r²SCAN+rVV10 shifted to the HSE06 gap predicts that KBiPdCl₆ (P312) has a calculated onset energy in excess of the band gap E_g of 0.06 eV, a threshold energy for direct absorption of 10 per micrometer of 4.26 eV, a direct contribution to the absorption coefficient at 589 nm of 0.00 per μm and a η_max of an ideal 0.5 μm thick solar cell (direct transitions only) of 4.2 %.

r²SCAN shifted to the HSE06 gap predicts that RbMnAtO₆ (P312) has a calculated onset energy in excess of the band gap E_g of 0.10 eV, a threshold energy for direct absorption of 10 per micrometer of 3.18 eV, a direct contribution to the absorption coefficient at 589 nm of 0.00 per μm and a η_max of an ideal 0.5 μm thick solar cell (direct transitions only) of 8.8 %.

r²SCAN+U shifted to the HSE06 gap gives CrVO4 (Imma) a calculated onset energy in excess of the band gap E_g of 0.47 eV, a threshold energy for direct absorption of 10 per micrometer of 2.93 eV, a direct contribution to the absorption coefficient at 589 nm of 0.00 per μm and a η_max of an ideal 0.5 μm thick solar cell (direct transitions only) of 8.5 %.

r²SCAN+rVV10 shifted to the HSE06 gap gives VSeCl (C2/m) a calculated onset energy in excess of the band gap E_g of 0.04 eV, a threshold energy for direct absorption of 10 per micrometer of 1.94 eV, a direct contribution to the absorption coefficient at 589 nm of 8.4 per μm and a η_max of an ideal 0.5 μm thick solar cell (direct transitions only) of 28.1 %.

r²SCAN+rVV10 shifted to the HSE06 gap gives Ag2ZnSiTe4 (I-4) a calculated onset energy in excess of the band gap E_g of 0.16 eV, a threshold energy for direct absorption of 10 per micrometer of 2.30 eV, a direct contribution to the absorption coefficient at 589 nm of 5.1 per μm and a η_max of an ideal 0.5 μm thick solar cell (direct transitions only) of 26.7 %.

r²SCAN+U shifted to the HSE06 gap gives Sr₃Mn₂TaO₉ (P3̄m1) a calculated onset energy in excess of the band gap E_g of 0.15 eV, a threshold energy for direct absorption of 10 per micrometer of 1.93 eV and a η_max of an ideal 0.5 μm thick solar cell (direct transitions only) of 24.0 %.

r²SCAN shifted to the HSE06 gap gives MgRhF₆ (P312) a calculated onset energy in excess of the band gap E_g of 0.05 eV, a threshold energy for direct absorption of 10 per micrometer of 3.31 eV, a direct contribution to the absorption coefficient at 589 nm of 0.00 per μm and a η_max of an ideal 0.5 μm thick solar cell (direct transitions only) of 9.5 %.

r²SCAN shifted to the HSE06 gap gives Ag₇NbS₆ (P1) a calculated onset energy in excess of the band gap E_g of 0.13 eV, a threshold energy for direct absorption of 10 per micrometer of 2.31 eV, a direct contribution to the absorption coefficient at 589 nm of 4.1 per μm and a η_max of an ideal 0.5 μm thick solar cell (direct transitions only) of 26.7 %.

r²SCAN+rVV10 shifted to the HSE06 gap gives C₆N₄S₂Cl₂ (P2₁/c) a calculated onset energy in excess of the band gap E_g of 0.14 eV, a threshold energy for direct absorption of 10 per micrometer of 1.85 eV and a η_max of an ideal 0.5 μm thick solar cell (direct transitions only) of 13.9 %.

r²SCAN+rVV10 shifted to the HSE06 gap gives Ba₂AgUS₅ (Cmc2₁) a calculated onset energy in excess of the band gap E_g of 0.11 eV, a threshold energy for direct absorption of 10 per micrometer of 2.80 eV, a direct contribution to the absorption coefficient at 589 nm of 3.1 per μm and a η_max of an ideal 0.5 μm thick solar cell (direct transitions only) of 25.8 %.

r²SCAN+rVV10 shifted to the HSE06 gap predicts that K3PaGe2Se6 (C2/m) has a calculated onset energy in excess of the band gap E_g of 0.47 eV, a threshold energy for direct absorption of 10 per micrometer of 2.96 eV, a direct contribution to the absorption coefficient at 589 nm of 0.00 per μm and a η_max of an ideal 0.5 μm thick solar cell (direct transitions only) of 9.4 %.

r²SCAN shifted to the HSE06 gap predicts that BaSr3Np2N6 (C2/m) has a calculated onset energy in excess of the band gap E_g of 0.03 eV, a direct contribution to the absorption coefficient at 589 nm of 5.2 per μm and a η_max of an ideal 0.5 μm thick solar cell (direct transitions only) of 28.3 %.

r²SCAN shifted to the HSE06 gap gives SrPaMoO6 (P-31c) a calculated onset energy in excess of the band gap E_g of 0.00 eV, a threshold energy for direct absorption of 10 per micrometer of 3.26 eV, a direct contribution to the absorption coefficient at 589 nm of 3.0 per μm and a η_max of an ideal 0.5 μm thick solar cell (direct transitions only) of 21.1 %.

r²SCAN+rVV10 shifted to the HSE06 gap gives BaCaFeSe₃ (Cmcm) a calculated onset energy in excess of the band gap E_g of 0.07 eV, a threshold energy for direct absorption of 10 per micrometer of 2.51 eV, a direct contribution to the absorption coefficient at 589 nm of 0.00 per μm and a η_max of an ideal 0.5 μm thick solar cell (direct transitions only) of 10.4 %.

r²SCAN+U shifted to the HSE06 gap predicts that Ac2FeIrO8 (P-1) has a calculated onset energy in excess of the band gap E_g of 0.11 eV, a threshold energy for direct absorption of 10 per micrometer of 1.64 eV, a direct contribution to the absorption coefficient at 589 nm of 17 per μm and a η_max of an ideal 0.5 μm thick solar cell (direct transitions only) of 29.9 %.

r²SCAN+rVV10 shifted to the HSE06 gap predicts that FrNa5As2 (Immm) has a calculated onset energy in excess of the band gap E_g of 0.11 eV, a threshold energy for direct absorption of 10 per micrometer of 1.73 eV, a direct contribution to the absorption coefficient at 589 nm of 19 per μm and a η_max of an ideal 0.5 μm thick solar cell (direct transitions only) of 6.3 %.

r²SCAN shifted to the HSE06 gap predicts that Ag₂PbGeS₄ (Ama2) has a calculated onset energy in excess of the band gap E_g of 0.13 eV, a threshold energy for direct absorption of 10 per micrometer of 3.05 eV, a direct contribution to the absorption coefficient at 589 nm of 0.00 per μm and a η_max of an ideal 0.5 μm thick solar cell (direct transitions only) of 13.3 %.

r²SCAN shifted to the HSE06 gap gives ZnMn₃Cr₈S₁₆ (R3m) a calculated onset energy in excess of the band gap E_g of 0.27 eV, a threshold energy for direct absorption of 10 per micrometer of 2.64 eV, a direct contribution to the absorption coefficient at 589 nm of 0.00 per μm and a η_max of an ideal 0.5 μm thick solar cell (direct transitions only) of 13.5 %.

r²SCAN+rVV10 shifted to the HSE06 gap gives CmH₂At (R3̄m) a calculated onset energy in excess of the band gap E_g of 0.59 eV, a threshold energy for direct absorption of 10 per micrometer of 3.40 eV, a direct contribution to the absorption coefficient at 589 nm of 0.00 per μm and a η_max of an ideal 0.5 μm thick solar cell (direct transitions only) of 3.9 %.

r²SCAN+rVV10 shifted to the HSE06 gap predicts that K₃PrTb₂Te₆ (C2/m) (remark: 4f levels left out) has a calculated onset energy in excess of the band gap E_g of 0.86 eV, a threshold energy for direct absorption of 10 per micrometer of 2.86 eV, a direct contribution to the absorption coefficient at 589 nm of 0.00 per μm and a η_max of an ideal 0.5 μm thick solar cell (direct transitions only) of 5.3 %.

r²SCAN+rVV10 shifted to the HSE06 gap predicts that CaGeS₂ (P2₁/m) has a calculated onset energy in excess of the band gap E_g of 0.01 eV, a threshold energy for direct absorption of 10 per micrometer of 1.60 eV, a direct contribution to the absorption coefficient at 589 nm of 9.1 per μm and a η_max of an ideal 0.5 μm thick solar cell (direct transitions only) of 31.6 %.

r²SCAN+rVV10 shifted to the HSE06 gap predicts that CuC₂NH₂Br (P1̄) has a calculated onset energy in excess of the band gap E_g of 0.36 eV, a threshold energy for direct absorption of 10 per micrometer of 2.58 eV, a direct contribution to the absorption coefficient at 589 nm of 0.00 per μm and a η_max of an ideal 0.5 μm thick solar cell (direct transitions only) of 11.5 %.

r²SCAN shifted to the HSE06 gap gives Li₂BiS₃ (P1̄) a calculated onset energy in excess of the band gap E_g of 0.17 eV, a threshold energy for direct absorption of 10 per micrometer of 2.74 eV, a direct contribution to the absorption coefficient at 589 nm of 0.00 per μm and a η_max of an ideal 0.5 μm thick solar cell (direct transitions only) of 17.0 %.

r²SCAN+rVV10 shifted to the HSE06 gap predicts that Cu₃NbTe₃Se (R3m) has a calculated onset energy in excess of the band gap E_g of 0.76 eV, a threshold energy for direct absorption of 10 per micrometer of 2.47 eV, a direct contribution to the absorption coefficient at 589 nm of 0.00 per μm and a η_max of an ideal 0.5 μm thick solar cell (direct transitions only) of 11.1 %.